First-principles data

1. Cd4TeSe3 (space group R3m): r2SCAN+rVV10 hydrostatic pressure coefficient of the energy gap 27.7 meV/GPa, calculated V(dE_g/dV) -1.40 eV, calculated direct-gap volume deformation potential aV -1.40 eV, bulk modulus B 50.5 GPa
2. SrLaCuTeS2 (space group Cmcm): r2SCAN+rVV10 hydrostatic pressure coefficient of the energy gap 21.9 meV/GPa, calculated V(dE_g/dV) -0.88 eV, calculated direct-gap volume deformation potential aV -0.88 eV, bulk modulus B 40.0 GPa
3. LiPrO2 (space group P21/c, #14): DFT-r2SCAN (remark: 4f levels left out) hydrostatic pressure coefficient of the energy gap -10.7 meV/GPa, calculated V(dE_g/dV) 1.16 eV, calculated direct-gap volume deformation potential aV 1.17 eV, bulk modulus B 108 GPa
4. Cs2PtH4 (space group P42/mnm, #136): DFT-r2SCAN hydrostatic pressure coefficient of the energy gap 114 meV/GPa, calculated V(dE_g/dV) -1.56 eV, calculated direct-gap volume deformation potential aV -1.54 eV, bulk modulus B 13.7 GPa